compound	symmetry	system	method	calculated Kane energy EP of the lowest direct interband transition [eV]
Cs2LiNbSe4	Fddd	-	r2SCAN+rVV10	0.16
CaMg2P2	P-3m1	-	DFT-r2SCAN	0.00
NaInTe2	I4/mcm	-	r2SCAN+rVV10	0.00
Ga2SnTe	I-42d	gap: HSE06, wavelength: 193, thickness: 500	r2SCAN+rVV10	5.20
Si13F42	Pm	-	DFT-r2SCAN	2.70